Computed values

Compound  Space group  Functional  Result
Br₆Cs₂KYb  Fm3̄m  r²SCAN+rVV10 shifted to the HSE06 gap  refractive index at long wavelengths 1.66; electronic permittivity 2.77; refractive index at 589 nm 1.71; Abbe number 13; onset of direct absorption at 1 per μm 2.84 eV; calculated onset above band gap 0.00 eV
C₁₄H₂₀N₂O  P1̄  r²SCAN+rVV10 shifted to the HSE06 gap  refractive index at long wavelengths 1.66; electronic permittivity 2.76; refractive index at 589 nm 1.68; birefringence at long wavelengths 0.081; birefringence at 589 nm 0.090; Abbe number 56